{"compound": "InGa3Al2N6", "space_group": "Cm", "method": "DFT-PBEsol", "volume of the conventional unit cell [Å³]": 280.9, "number of formula units Z": 2}
{"compound": "Li2PdH4", "space_group": "I4/mmm", "method": "DFT-r2SCAN", "unit cell volume (14 atoms) [Å³]": 132.0}
{"compound": "hexagonal W7MoSe16", "space_group": "P-6m2, No. 187", "method": "r2SCAN+rVV10", "cell volume V (24 atoms) [Å³]": 496.1}
{"compound": "cubic bismuth antimonide", "space_group": "F-43m, No. 216", "method": "PET-OMat-S (machine-learned potential)", "cell volume V [Å³]": 365.2, "number of atoms in the cell": 8, "volume per atom [Å³]": 45.64}
{"compound": "TiMn2B4", "space_group": "Immm", "method": "DFT-PBEsol", "unit-cell volume [Å³]": 115.4, "number of atoms in the cell": 14}
{"compound": "CoPd2Si6", "space_group": "P-3m1", "method": "MACE-MPA-0 (machine-learned potential)", "remark": "doubtful: it relaxed to a cell whose proportions differ from the given one's by over 8%", "volume of the unit cell (Z = 1) [Å³]": 135.6, "volume per atom [Å³]": 15.07}
{"compound": "monoclinic TiSn4S9Se", "space_group": "Cm, No. 8", "method": "r2SCAN+D3(BJ)", "unit cell volume [Å³]": 680.9, "number of formula units Z": 2, "volume per atom [Å³]": 22.70}
{"compound": "orthorhombic Cu2SnSSe2", "space_group": "Cmc21, No. 36", "method": "DFT-r2SCAN", "volume of the unit cell (24 atoms) [Å³]": 532.0}
{"compound": "tetragonal BeHgGe2P4", "space_group": "I-4, No. 82", "method": "HISS", "volume of the unit cell [Å³]": 311.5, "number of formula units Z": 2}
{"compound": "hexagonal SrCuSn", "space_group": "P63/mmc, No. 194", "method": "DFT-PBEsol", "conventional cell volume (Z = 2) [Å³]": 157.8}
{"compound": "Li2V12O29", "space_group": "C2/m", "method": "r2SCAN+U", "volume of the unit cell (86 atoms) [Å³]": 1002}
{"compound": "tetragonal Sc2CF", "space_group": "P4/mmm, No. 123", "method": "DFT-r2SCAN", "unit cell volume [Å³]": 49.60, "number of atoms in the cell": 4, "volume per atom [Å³]": 12.40}
{"compound": "orthorhombic Eu3In2P4", "space_group": "Pnnm, No. 58", "method": "DFT-PBEsol", "unit cell volume (18 atoms) [Å³]": 424.3, "volume per atom [Å³]": 23.57}
{"compound": "TaMn3Ge2C2", "space_group": "P3m1", "method": "DFT-r2SCAN", "unit-cell volume (8 atoms) [Å³]": 95.99, "volume per atom [Å³]": 12.00}
{"compound": "orthorhombic CsGaH2", "space_group": "Pnma, No. 62", "method": "DFT-r2SCAN", "conventional cell volume (16 atoms) [Å³]": 356.8, "volume per atom [Å³]": 22.30}
{"compound": "Tb2Rh3Sn5", "space_group": "Ibam", "method": "DFT-PBEsol", "unit-cell volume (Z = 4) [Å³]": 846.0}
{"compound": "wurtzite aluminum nitride", "space_group": "P63mc, No. 186", "method": "CHGNet 0.3.0 (machine-learned potential)", "conventional cell volume [Å³]": 42.50, "number of atoms in the cell": 4}
{"compound": "hexagonal CsZrCl3", "space_group": "P63/mmc, No. 194", "method": "PET-OMat-S (machine-learned potential)", "unit cell volume (Z = 2) [Å³]": 308.7}
{"compound": "monoclinic GaBSb2", "space_group": "C2/m, No. 12", "method": "SevenNet-0 (machine-learned potential)", "unit cell volume (8 atoms) [Å³]": 163.8}
{"compound": "HfZr3N4", "space_group": "Fmmm", "method": "PET-MAD-S 1.6 (machine-learned potential)", "unit-cell volume [Å³]": 385.0, "number of atoms in the cell": 32, "volume per atom [Å³]": 12.03}
{"compound": "wurtzite SiGe", "method": "MS2", "conventional cell volume [Å³]": 85.65, "number of atoms in the cell": 4}
{"compound": "monoclinic NaSn6Ge24TcTe32", "space_group": "Cm, No. 8", "method": "r2SCAN+rVV10", "unit cell volume [Å³]": 3606, "number of atoms in the cell": 128, "volume per atom [Å³]": 28.17}
{"compound": "HgZn5S3Se3", "space_group": "P3m1", "method": "DFT-r2SCAN", "unit cell volume (Z = 1) [Å³]": 265.8}
{"compound": "monoclinic Be2HgSe3", "space_group": "Cc, No. 9", "method": "PET-OMAD-S+D3(BJ) (machine-learned potential)", "unit-cell volume [Å³]": 465.0, "number of formula units Z": 4}